First-principles data

BeZn4SSe4 (R3m); r2SCAN; unit cell volume (hexagonal axes, 30 atoms): 629.7 Å³; volume per atom: 20.99 Å³
Hf3ZrN4 (P-6m2); r2SCAN; unit cell volume: 94.00 Å³; number of formula units Z: 1
Hf2ZrSSe5 (Cm); rVV10; unit cell volume: 457.7 Å³; number of atoms in the cell: 18
K3NaSn3Se8 (P4/nbm); r2SCAN+rVV10; unit cell volume: 899.4 Å³; number of formula units Z: 2
HgZn4S3Se2 (Cm); Stillinger-Weber (force field); unit cell volume: 439.3 Å³; number of formula units Z: 2
Ba2CdTeO6 (Fm-3m); HSE06; unit cell volume: 585.7 Å³; number of atoms in the cell: 40
Ru2Pt (C2/m); PBEsol; unit cell volume (Z = 4): 166.3 Å³
Ti3NbCN3 (Amm2); TM; unit cell volume (Z = 2): 159.3 Å³
Ac2MgZrO6 (R-3); r2SCAN; unit cell volume (hexagonal axes): 412.8 Å³; number of formula units Z: 3
Al2V2O7 (C2/c); r2SCAN+U; unit cell volume: 502.0 Å³; number of formula units Z: 4
lead zirconate (PbZrO3) (P4mm); PET-MAD-S 1.6 (machine-learned potential); unit cell volume: 72.98 Å³; number of atoms in the cell: 5
Na2AgIn3S6 (C2/m); PBEsol; unit cell volume: 482.5 Å³; number of atoms in the cell: 24
Cs2SnCl4Br2 (I4/mmm); r2SCAN; unit cell volume (Z = 2): 605.8 Å³; volume per atom: 33.65 Å³
UTi2TeO10 (C2/c); r2SCAN; unit cell volume (56 atoms): 706.2 Å³; volume per atom: 12.61 Å³
Ge7Si (P-43m); PBEsol; unit cell volume (8 atoms): 179.2 Å³
HfZrW2S8 (C2/m); r2SCAN; unit cell volume: 489.2 Å³; number of atoms in the cell: 24; volume per atom: 20.38 Å³
silica (SiO2) (Cmcm); PBEsol; unit cell volume (36 atoms): 640.1 Å³; volume per atom: 17.78 Å³
PdTe5 (P2/m); r2SCAN; unit cell volume: 177.4 Å³; number of atoms in the cell: 6
TiNb3O8 (P2/m); PET-OMat-S (machine-learned potential); unit cell volume (Z = 1): 142.6 Å³
Mg2AgSn2 (I41/amd); SevenNet-l3i5 (machine-learned potential); unit cell volume: 478.0 Å³; number of formula units Z: 4
alpha-Sn (Fd-3m); PBEsol; unit cell volume (8 atoms): 280.6 Å³
Fe3Co2Pd5 (C2/m); SevenNet-l3i5 (machine-learned potential); unit cell volume: 273.9 Å³; number of formula units Z: 2; volume per atom: 13.69 Å³
Sc2TaVO8 (Amm2); PBEsol; unit cell volume: 323.6 Å³; number of formula units Z: 2
CaLaGa3OS6 (P21); HSE06; unit cell volume: 528.5 Å³; number of formula units Z: 2; volume per atom: 22.02 Å³